{"compound": "rhombohedral ZnTlAlO4", "space_group": "R3m", "method": "SevenNet-l3i5+D3(BJ) (machine-learned potential)", "unit cell volume (hexagonal axes, Z = 3) [Å³]": 252.5}
{"compound": "orthorhombic Cr2(HF2)F5", "space_group": "Aem2", "method": "r2SCAN+U", "cell volume V (40 atoms) [Å³]": 470.0}
{"compound": "tetragonal NaMgAsO4", "space_group": "I-4", "method": "DFT-PBEsol", "unit cell volume (14 atoms) [Å³]": 214.8}
{"compound": "monoclinic Na2Hf2SnSe6", "space_group": "C2/m", "method": "r2SCAN+rVV10", "cell volume (22 atoms) [Å³]": 560.3}